{"formula": "CaSr₄Se₃S₂", "sg": "Cm, No. 8", "xc": "PET-OMat-S (machine-learned potential)", "heat of formation [eV atom⁻¹]": -2.08}
{"formula": "RuTeSe", "sg": "P2₁/c, No. 14", "xc": "DFT-r2SCAN", "elastic constant C44 [GPa]": 73.9, "elastic constant C55 [GPa]": 60.5, "elastic constant C66 [GPa]": 86.5, "elastic constant C15 [GPa]": 14.8, "elastic constant C25 [GPa]": -3.3, "elastic constant C35 [GPa]": -3.9}